Simulation summary

| crystal | symmetry | functional | elastic Debye temperature [K] |
|---|---|---|---|
| K2AlH5 | #123 | DFT-PBEsol | 431.4 |
| Ta6MoRh | #65 | DFT-PBEsol | 293.9 |